* MgFeF4 (space group C2/c), neutral F vacancy, site 8f at 0.18 0.2 0.18, F-rich: r2SCAN+U change of net moment 1 μB
* Al$_2$InP$_2$As (space group I$\bar{4}$m2, No. 119), -4.5% (110) biaxial strain: r2SCAN+D4 energy relative to the unstrained cell 37.07 meV/atom, mean in-plane stress, positive in tension -6.096 GPa
* Ba6Bi3O2 (space group I4/mmm): r2SCAN+rVV10 (remark: metallic, and in good metals electrons carry most of the heat) bulk over shear modulus 2.49, longitudinal sound speed 2.93 km/s, transverse sound speed 1.50 km/s, mean sound speed 1.68 km/s, Debye temperature 151 K, minimum lattice thermal conductivity 0.30 W/(m K)
* SnSrTeO$_6$ (space group P312, No. 149), N dopant on an O site (N$_{\mathrm{O}}$): r2SCAN with HSE06 band edges emission width at 300 K (hole capture at charge -1) 0.67 eV
* lanthanum palladium silicide (La$_2$Pd$_6$Si) (space group R$\bar{3}$m, No. 166): r2SCAN nearest neighbours (Pd–Si) 2.43 Å, nearest neighbours (La–Pd) 2.96 Å
* film of GdFeO3-type SrRuO$_3$(010) on cubic GaAs(100): r2SCAN+rVV10 shortest distance across 1.83 Å, interface dipole 0.63 eV
* N$_2$SeS$_2$O$_2$ (space group C2/c, No. 15): HSE06 calculated least direct gap 2.35 eV, calculated band gap with spin-orbit coupling 2.32 eV
* rubidium titanium vanadium bromide (RbTiVBr$_6$) (space group C2/c, No. 15): r2SCAN+U+rVV10 magnetisation 0.16 T
* film of CaCu5-type YCo$_5$(11$\bar{2}$1) on orthorhombic AlTaO$_4$(010): r2SCAN+rVV10 shortest distance across 2.16 Å, interface dipole 0.450 eV
* Cu$_2$SiTe$_3$ (space group Cc, No. 9), temperature: 300: r2SCAN lattice thermal conductivity in its best direction at 300 K by the Boltzmann equation in r2SCAN 6.70 W/(m K), mean lattice thermal conductivity with one isotope of each element at 300 K by the Boltzmann equation in r2SCAN 6.47 W/(m K), share of the heat-carrying phonons' scattering that is by four-phonon collisions at 300 K by the Boltzmann equation in r2SCAN 11.8 %, free path beyond which half of the heat is carried at 300 K by the Boltzmann equation in r2SCAN 126.9 nm, lattice thermal conductivity along a at 300 K by the Boltzmann equation in r2SCAN 6.66 W/(m K), lattice thermal conductivity along b at 300 K by the Boltzmann equation in r2SCAN 6.25 W/(m K)
* PdNaPS$_4$ (space group I4/mcm, No. 140): r2SCAN rms displacement along one axis at 0 K (Na) 0.089 Å, rms displacement along one axis at 0 K (Pd) 0.043 Å, rms displacement along one axis at 0 K (P) 0.050 Å, rms displacement along one axis at 0 K (S) 0.058 Å
* zirconium niobium carbide (Zr$_4$NbC$_4$) (space group I4/m, No. 87): r2SCAN elastic constant (C16) -1.0 GPa
* (011) SiBCNH$_3$Cl$_5$ surface (space group P2$_1$/m, No. 11): r2SCAN surface energy 0.03 J/m2
* Ba2GaSnP (space group P21/m): HSE06 + SOC undoped Seebeck coefficient (third, 600 K) -89 μV/K, undoped Seebeck coefficient (third, 900 K) -119 μV/K
* (010) intermetallic TiRh$_2$ surface (space group Cmmm, No. 65), 11.8 Å thick film: HSE06 work function 4.97 eV
* diamond cubic Si, Cl-Sn pair (Cl$_{\mathrm{i}}$–Sn$_{\mathrm{Si}}$): HSE06 binding energy (positive if they attract) (Fermi level at the conduction band's bottom) -0.12 eV, binding energy (positive if they attract) (between neutral defects) -0.12 eV